Calculated properties

* Cu2CdSiS4 [Pmn21], on the r2SCAN structure: HISS theoretical band gap E_g 2.90 eV [experiment: band gap = 2.45 eV (wurtz-stannite, 300 K, indirect)]
* Pd3Pt/a-Al2O3: r2SCAN meta-GGA (remark: a learned potential made the glass) work function of the separated electrode 4.906 eV, W_sep (unrelaxed) 1.045 J/m2
* GaCo2Mg [P4/mmm]: r2SCAN meta-GGA (remark: With all its spins parallel, the crystal lies 54 meV per spin above this order in r2SCAN, which is far less than in the model. So its spins don't follow the model, and none of these values can be relied on) T_CW -956 K
* Hf2CS MAX phase: r2SCAN meta-GGA average volume per atom 14.8 A^3/atom
* C9H9ClN4O [P-1]: r²SCAN+rVV10 shifted to the HSE06 gap refractive index in the long-wavelength limit 1.80, high-frequency relative permittivity 3.24, n at 589 nm 1.85, long-wavelength birefringence 0.483, birefringence value (Δn) at λ = 589 nm 0.550, Abbe number 22
* P63/mmc V2AlC(0001) on F-43m SiGe(110): r²SCAN+rVV10 d_min (film–substrate) 2.35 Å, interface dipole Δ 0.06 eV
* C15 CaIr2 [Fd-3m]: r2SCAN meta-GGA partial DOS of Ca 3d states at E_F per eV and Ca atom 0.077, partial DOS of Ir 5d states at E_F per eV and Ir atom 0.81
* BiAgCa2S4 [Fmm2]: HSE06 hybrid DFT theoretical band gap E_g 1.31 eV
* Ca2TiSnSi2O10 [P-1], Ca vacancy: HSE06 hybrid DFT (-/2-) double acceptor level above the valence band 1.56 eV, (-/2-) double acceptor level below the conduction band 3.49 eV
* CuNb2S5O [P1], +4.5% uniaxial strain along [010]: HSE06 hybrid DFT average volume per atom 22.1 A^3/atom
* FeMoTi2 [P4/mmm]: r²SCAN with spin–orbit coupling Fe orbital magnetic moment (spin quantization axis along a) 0.050 μB
* thortveitite-type scandium pyrogermanate [C2/m], +1.5% isotropic strain within the (100) plane: rigid-ion Morse (force field) average volume per atom 12.8 A^3/atom
* MgK6O4 [P63mc]: HSE06 hybrid DFT theoretical minimum direct energy gap 3.09 eV, ρ 2.60 g/cm^3, formation energy with respect to competing phases -9 meV atom⁻¹
* ZnCd3S4 [P-43m]: DFT (PBEsol) lowest ω_opt(Γ) (< 0 if imaginary) 54.35 1/cm, directionally averaged lattice thermal conductivity κ_L at 300 K 10.79 W m-1 K-1, directionally averaged lattice thermal conductivity at 300 K without isotope scattering 11.38 W m-1 K-1
* magnesium tetraphosphide [P21/c], S at the P position, Wyckoff 4e, x = 0.25, y = 0.21, z = 0.75: r²SCAN with HSE06 band edges (+/0) donor level above the valence band 1.03 eV, (+/0) donor level below the conduction band 0.17 eV, (0/-) acceptor level above the valence band 1.17 eV, (0/-) acceptor level below the conduction band 0.03 eV
* amorphous Si76Zr24 oxynitride with 25% N: r²SCAN+rVV10 (remark: a learned potential made the glass) harmonic c_V at 100 K 0.207 J g⁻¹ K⁻¹, harmonic c_V at 150 K 0.334 J g⁻¹ K⁻¹, harmonic c_V at 200 K 0.441 J g⁻¹ K⁻¹, harmonic c_V at 250 K 0.531 J g⁻¹ K⁻¹, harmonic c_V at 300 K 0.604 J g⁻¹ K⁻¹, harmonic c_V at 400 K 0.714 J g⁻¹ K⁻¹